At the r2SCAN level, HfTa4Nb3 [P4/mmm] shows an optical absorption per unit volume of a small spherical particle in water between 400 and 700 nm of 18 μm²/μm³ and an optical absorption per unit volume of a small spherical particle in water between 700 and 1350 nm of 3.5 μm²/μm³.

According to r2SCAN+U, CoMnV4O12 [P1] has a single-crystal elastic constant C45 of -2.3 GPa, a single-crystal elastic constant C46 of -3.2 GPa and a single-crystal elastic constant C56 of 0.6 GPa.

According to r2SCAN, HfPtSi [F-43m] (at 10 GPa) has a wavenumber of the lowest-lying optical phonon at the Brillouin zone centre (negative if imaginary) of 201.6 cm^-1, an average lattice thermal conductivity at room temperature of 36.58 W/m·K and an average κ_L at room temperature (isotopically pure) of 38.04 W/m·K.

At the Boltzmann equation in r2SCAN level, SrFeTeO6 [C2] shows a fractional contribution of intermode tunnelling to κ_ph at room temperature from the phonon Boltzmann equation in r2SCAN of 3.22 % and an average phonon broadening relative to mode frequency at room temperature from the BTE with the r2SCAN functional of 1.65 %.

According to r2SCAN, Ti2Nb4Mo3 [P-3m1] has an optical absorption per unit volume of a small spherical particle in water between 400 and 700 nm of 12 μm²/μm³ and an optical absorption per unit volume of a small spherical particle in water between 700 and 1350 nm of 4.2 μm²/μm³.

According to r2SCAN, a (010)-oriented surface of Ta4W3Fe [Pmmm] (Ta2W2-terminated, with Ta2WFe beneath and, on the other side, Ta2WFe-terminated, with Ta2W2 beneath) has a surface energy averaged over both terminations of 2.98 J/m^2 and a mean tensile surface stress τ (in-plane average) of 3.6 N/m.

At the r2SCAN+U level, Mn4Nb2O9 [P-3c1] (600 K) shows a lattice thermal conductivity κ_L in the a direction of 2.3 W/m·K, a κ_lat (b axis) of 2.3 W/m·K and a lattice thermal conductivity κ_l in the c direction of 2.5 W/m·K.

At the r2SCAN level, WMo [Imma] shows a real dielectric function ε_1(633 nm) of 5.7 and an imaginary part of the dielectric constant at a wavelength of 633 nm of 29.

According to PBEsol, Sb_Ti in CaTi2O4 [Cmcm] (site fraction 1/12) has an electronic density of states near the Fermi level (within about 0.4 eV) of 0.415 states/eV per atom.

At the r2SCAN+rVV10 level, BiInS2 [R-3m] shows a mean force-constant self-term for Bi of 71 N/m, a mean force-constant self-term for In of 27 N/m and a mean force-constant self-term for S of 53 N/m.

At the HSE06 level, SmIn5Al6O18 [Pmc2_1] shows a mean atomic volume of 10 Å³/atom.

At the r2SCAN+rVV10 level, Rb2Nd2US6 [C2/m] shows a ΔE to next VB (same spin) of 0.05 eV.

At the r2SCAN+rVV10 level, Bi2TeS5 [Pbam] shows a density of 6.19 g cm⁻³, an energy above the convex hull of competing phases of 91 meV atom⁻¹ and a cohesive energy per atom of 3.04 eV/atom.

According to r2SCAN+U shifted to the HSE06 gap, potassium vanadyl phosphate (KVO(PO4)) [P2_12_12_1] has an E_onset (direct absorption, α = 1/μm) of 4.52 eV, a computed excess of the optical onset over the energy gap of 0.05 eV, an E_onset (direct absorption, α = 10/μm) of 6.45 eV, an α at 589 nm (direct transitions only) of 0.00 per μm and a theoretical maximum power conversion efficiency of a 0.5 μm thick solar cell from direct absorption of 0.0 %.